First-principles data

PBEsol+DMFT at 600 K with a fixed double counting predicts that MnFe2B4 (space group Immm) (double counting: fixed, bands: pbesol, kelvin: 600) has a magnetic ions' share of the states at the poorer edge of the gap by DMFT, taken as 0 if there is no gap or a wide band sets it of 0.00 %.